bismuth tellurium chloride (P63mc, No. 186) | rev-vdW-DF2 (remark: without LO-TO splitting) | top zone-centre optical mode 190 cm^-1
Cd3ZnSeTe3 (Pmm2) | PET-OMAD-S (machine-learned potential) (remark: without LO-TO splitting) | top zone-centre optical mode 184 cm^-1
Fe3Rh2 (I4/mmm, No. 139) | PET-OMat-S (machine-learned potential) (remark: without LO-TO splitting) | top zone-centre optical mode 261 cm^-1
AlO6Sc3 (R-3, No. 148) | MACE-MPA-0 (machine-learned potential) (remark: without LO-TO splitting) | top zone-centre optical mode 644 cm^-1
Ni4Ge3Si (P21/m) | r²SCAN (remark: without LO-TO splitting) | top zone-centre optical mode 380 cm^-1
Ag2CaSe2 (P-3m1, No. 164) | PET-OMAD-S+D3(BJ) (machine-learned potential) (remark: without LO-TO splitting) | top zone-centre optical mode 204 cm^-1
CoIrRuW (Pmmm, No. 47) | PET-OMat-S (machine-learned potential) (remark: without LO-TO splitting) | top zone-centre optical mode 212 cm^-1
CoNiS3 (R-3) | GGA-PBEsol (remark: without LO-TO splitting) | top zone-centre optical mode 407 cm^-1
Au2CdSnSe4 (I-42m) | GGA-PBEsol (remark: without LO-TO splitting) | top zone-centre optical mode 206 cm^-1
Cd3HgS4 (P-43m, No. 215) | r2SCAN+rVV10 (remark: without LO-TO splitting) | top zone-centre optical mode 290 cm^-1
C6H6N4S2 (P21/c, No. 14) | r2SCAN+rVV10 (remark: without LO-TO splitting) | top zone-centre optical mode 3624 cm^-1
InN4Sc3 (Pmmm, No. 47), (010) in-plane biaxial strain of +1.2% | r²SCAN (remark: without LO-TO splitting) | top zone-centre optical mode 584 cm^-1
Ge2Si3Sn5 (R3m, No. 160), 2 GPa | PET-MAD-S 1.6 (machine-learned potential) (remark: without LO-TO splitting) | top zone-centre optical mode 400 cm^-1
Cs3GdO6Sb2 (P-3m1, No. 164) | r²SCAN (remark: without LO-TO splitting) | top zone-centre optical mode 749 cm^-1
TiGe2 (I4/mmm), on the lattice of MoGe2 | HSE (remark: without LO-TO splitting) | top zone-centre optical mode 248 cm^-1
strontium boroarsenate (P3121, No. 152) | r²SCAN (remark: has imaginary modes; without LO-TO splitting) | top zone-centre optical mode 1159 cm^-1